DFT results

La4O4S3 in No. 38 by DFT-r2SCAN => volume of the unit cell (22 atoms) 442.0 Å³
Ba2HgCoO4 in No. 123 by PET-OMat-S (machine-learned potential) => volume of the unit cell (Z = 1) 154.3 Å³
LiCa2NSe in No. 123 by DFT-r2SCAN => volume of the unit cell (5 atoms) 92.18 Å³
TiSnS2Se2 in No. 156 by optB86b-vdW => volume of the unit cell 135.6 Å³, number of atoms in the cell 6
FeAl10Mo9O30 in P1 by r²SCAN+U => volume of the unit cell (Z = 1) 594.0 Å³
SnW2S8 in No. 164 by rev-vdW-DF2 => volume of the unit cell (11 atoms) 290.1 Å³, volume per atom 26.37 Å³
Ba2YO3F in P4/nmm by SOGGA => volume of the unit cell (Z = 2) 252.3 Å³, volume per atom 18.02 Å³
InS in Pnnm by PBEsol+D3 (remark: doubtful: it relaxed to a cell whose proportions differ from the given one's by over 8%) => volume of the unit cell (Z = 4) 180.0 Å³, volume per atom 22.50 Å³
Zr8Ga3Co in P422 by DFT-r2SCAN => volume of the unit cell (12 atoms) 238.4 Å³
TiRhIrIn in No. 216 by DFT-PBEsol => volume of the unit cell 247.2 Å³, number of formula units Z 4, volume per atom 15.45 Å³
B2 RhAl in Pm-3m by DFT (LDA) => volume of the unit cell (Z = 1) 25.75 Å³
Mg2HfAs in Pm by r²SCAN+rVV10 => volume of the unit cell (Z = 20) 1696 Å³, volume per atom 21.20 Å³
YAgTe2 in No. 113 by DFT-PBEsol => volume of the unit cell 225.4 Å³, number of formula units Z 2, volume per atom 28.17 Å³
YBiWO6 in No. 12 by DFT-HSE06 => volume of the unit cell 484.2 Å³, number of atoms in the cell 36
SnHg2Zn2Te5 in No. 160 by r²SCAN+D3(BJ) => volume of the unit cell (hexagonal axes) 1008 Å³, number of formula units Z 3
Cu3Au-type Pt3Pb by PET-MAD-S 1.6 (machine-learned potential) => volume of the unit cell 69.36 Å³, number of atoms in the cell 4, volume per atom 17.34 Å³